Computed values

Task: estimate the DFT-PBEsol result for tetragonal FeBa2O2F2 [I4/mmm, No. 139].
Answer: min. optical phonon freq. at Γ (imag. as negative) 88.36 cm^-1

Task: estimate the DFT-PBEsol result for rhombohedral Ga4HgSb4S [R3m, No. 160].
Answer: min. optical phonon freq. at Γ (imag. as negative) 23.46 cm^-1

Q: What does DFT-PBEsol give for tetragonal Ni3Pt5Fe2 [P4/mmm, No. 123]?
A: The min. optical phonon freq. at Γ (imag. as negative) is 47.34 cm^-1.

Task: estimate the DFT-r2SCAN result for orthorhombic Zn2Cd3Se2Te3 [Imm2, No. 44] ((010)-plane biaxial strain: +2%, cell clamped out of plane).
Answer: min. optical phonon freq. at Γ (imag. as negative) 31.50 cm^-1

Q: What does DFT-PBEsol give for orthorhombic Zn4Mg2S5Se [Pmm2, No. 25]?
A: The min. optical phonon freq. at Γ (imag. as negative) is -79.03 cm^-1.

Q: What does HSE12 give for monoclinic AgY2F8 [C2/m, No. 12]?
A: The min. optical phonon freq. at Γ (imag. as negative) is 66.99 cm^-1.

Task: estimate the BEEF-vdW result for rhombohedral GaBa [R-3m, No. 166] (+3% uniaxial strain parallel to [11-20]).
Answer: min. optical phonon freq. at Γ (imag. as negative) 40.12 cm^-1

Q: What does DFT-PBEsol give for cubic BiAgCa [F-43m, No. 216]?
A: The min. optical phonon freq. at Γ (imag. as negative) is 108.7 cm^-1.

Task: estimate the DFT-PBEsol result for tetragonal MgLi2GeTe4 [I-4, No. 82] ((001)-plane biaxial strain: +2%, cell clamped out of plane).
Answer: min. optical phonon freq. at Γ (imag. as negative) 38.92 cm^-1, average high-frequency dielectric constant 6.992 and long-wavelength refractive index n∞ averaged over polarisation directions 2.644

Task: estimate the DFT-PBEsol result for cubic PdPtLa2 [Fm-3m, No. 225].
Answer: min. optical phonon freq. at Γ (imag. as negative) 43.71 cm^-1

Task: estimate the PET-OMat-S (machine-learned potential) result for alpha-FeBiO3.
Answer: min. optical phonon freq. at Γ (imag. as negative) 85.70 cm^-1

Task: estimate the DFT-PBEsol result for Zr4PdLi [P4/mmm].
Answer: min. optical phonon freq. at Γ (imag. as negative) 75.45 cm^-1